Calculated properties

Crystal, Symmetry, Theory, Remark, Result
NbAg, "P6₃/mmc, No. 194", MACE-MPA-0 (machine-learned potential), -, conventional cell volume 84.39 Å³; number of atoms in the cell 4
Sr₂YSbO₆, "C2/m, No. 12", MACE-MPA-0 (machine-learned potential), -, conventional cell volume (20 atoms) 290.6 Å³
Ru₂O₅, "C2/m, No. 12", TM, -, conventional cell volume 177.5 Å³; number of atoms in the cell 14
RhAgCu₅Al, "Pmm2, No. 25", DFT-PBEsol, -, conventional cell volume 101.2 Å³; number of atoms in the cell 8
Ti₂Co₃Cu, "R3̄m, No. 166", mBEEF, doubtful, "conventional cell volume (hexagonal axes, 18 atoms) 230.3 Å³"
C15 CaAl₂, -, LAK, -, conventional cell volume 506.7 Å³; number of formula units Z 8; volume per atom 21.11 Å³
RbNa₃SnO₃, "C2, No. 5", DFT (r2SCAN), -, conventional cell volume (32 atoms) 665.6 Å³
CdHgC₂S₆, "R3̄, No. 148", DFT-PBE, -, conventional cell volume (hexagonal axes) 637.8 Å³; number of formula units Z 3
4H-Ge, P63/mmc, Tersoff (force field), -, conventional cell volume (8 atoms) 181.0 Å³
MoWPt₂, "C2/m, No. 12", vdW-DF2, -, conventional cell volume (16 atoms) 267.6 Å³; volume per atom 16.73 Å³
Rb₂CuTaSe₄, "Fddd, No. 70", r2SCAN+rVV10, -, conventional cell volume (Z = 8) 1937 Å³
InBiS₃, "Cmc2₁, No. 36", optB88-vdW, -, conventional cell volume 512.3 Å³; number of atoms in the cell 20
uranium dioxide, "Cmce, No. 64", hybrid DFT (HSE06), -, conventional cell volume (Z = 4) 162.5 Å³
BaBiO3, R3, DFT (r2SCAN), -, "conventional cell volume (hexagonal axes, Z = 6) 545.7 Å³; volume per atom 18.19 Å³"
Cs2RuRh3Sb4, Cm, r2SCAN+rVV10, -, conventional cell volume (Z = 2) 552.4 Å³; volume per atom 27.62 Å³
Zn₄SeS₃F₄, "P1, No. 1", r2SCAN+D3(BJ), -, conventional cell volume (Z = 1) 228.9 Å³
AuSeCl, "P1̄, No. 2", optPBE-vdW, -, conventional cell volume 169.6 Å³; number of atoms in the cell 6
SbSF, Cmc21, DFT (r2SCAN), -, conventional cell volume (Z = 8) 522.5 Å³
Pd₇Cu, "Fm3̄m, No. 225", vdW-DF3-opt1, -, conventional cell volume 461.5 Å³; number of formula units Z 4; volume per atom 14.42 Å³
calcium hydride fluoride, "Pmc2₁, No. 26", hybrid DFT (HSE06), -, conventional cell volume 147.9 Å³; number of formula units Z 4
PbMg₅S₆, "P3m1, No. 156", PET-OMat-S (machine-learned potential), -, conventional cell volume 298.3 Å³; number of atoms in the cell 12
WMoO6, Fm-3m, PW91, -, conventional cell volume 449.8 Å³; number of atoms in the cell 32
ScGaAl, P4/nmm, DFT-PBEsol, -, conventional cell volume 107.7 Å³; number of formula units Z 2; volume per atom 17.94 Å³
CaGe₂As₂, "C2/m, No. 12", rVV10, -, conventional cell volume 239.3 Å³; number of formula units Z 2